{"compound": "FeCo3Si4", "space_group": "R3", "method": "DFT (r2SCAN)", "ωp [eV]": 0.64, "RMS Fermi velocity [×10⁵ m/s]": 0.83, "ρ0λ product [×10⁻¹⁶ Ω m²]": 133, "lowest free-carrier plasma energy [eV]": 0.31, "maximum plasma energy ħω_p [eV]": 0.75, "resistivity–mean free path product along the best axis [×10⁻¹⁶ Ω m²]": 105}
{"compound": "Ra", "space_group": "Im-3m", "method": "DFT (r2SCAN)", "ωp [eV]": 2.83, "RMS Fermi velocity [×10⁵ m/s]": 4.76, "ρ0λ product [×10⁻¹⁶ Ω m²]": 30.1}